- AgLaTe<sub>2</sub> in P2/m: r2SCAN+rVV10 energy above hull 68 meV/atom, cohesive energy 4.26 eV/atom, density 6.24 g/cm³, formation energy with spin-orbit coupling -1.157 eV/atom
- TaLuP<sub>2</sub> in P6<sub>3</sub>/mmc, (11-28) facet: r2SCAN work function 3.51 eV
- CuCa<sub>2</sub>Si in Amm2: r2SCAN interband ε2 (0.5 eV) 22, interband ε2 (0.75 eV) 15, interband ε2 (1 eV) 11, interband ε2 (1.25 eV) 17, interband ε2 (1.5 eV) 16, interband ε2 (2 eV) 12
- YbAl2Ge2 in P-3m1: PBEsol density of states within about 0.4 eV of the Fermi level 2.377 states/eV per atom
- PdCaIO<sub>6</sub> in P-31c: HSE06 calculated band gap 2.18 eV
- R-3m Ge4As2Te7(0001) on R-3c AlF3(01-12): r2SCAN+rVV10 with HSE06 band edges valence offset (film less substrate) 8.90 eV
- MoRuN<sub>2</sub> in R-3m, on the lattice of TiMoN2: MS2 density of states within about 0.2 eV of the Fermi level 0.969 states/eV per atom, mean Fermi velocity 2.815 10⁵ m/s
- InLiSi in P6<sub>3</sub>mc: r2SCAN+rVV10 shear modulus 39 GPa, Young's modulus 95 GPa
- YSeCl in Pmmn: r2SCAN+rVV10 exfoliation energy 13.6 meV/Å², exfoliation energy 51 meV/atom, layer ionisation energy 6.60 eV, layer electron affinity 3.82 eV
- Mn<sub>2</sub>U<sub>2</sub>C<sub>3</sub> in C2/m: r2SCAN plasma frequency 1.53 eV, rms Fermi velocity 1.34 ×10⁵ m/s, resistivity times mean free path 30.6 ×10⁻¹⁶ Ω m², lowest plasma frequency 0.96 eV, highest plasma frequency 2.10 eV, resistivity times mean free path along best axis 18.2 ×10⁻¹⁶ Ω m²
- Cu<sub>3</sub>LuS<sub>3</sub> in R-3: HSE06 calculated least direct gap 2.50 eV, calculated band gap with spin-orbit coupling 2.49 eV [lab value: Cu3LuS3 (trigonal, P-3): band gap 1.5 eV (thermal gap from conductivity)]
- Cu<sub>2</sub>Rb<sub>2</sub>Cl<sub>5</sub> in Ima2: HSE06 calculated band gap 0.00 eV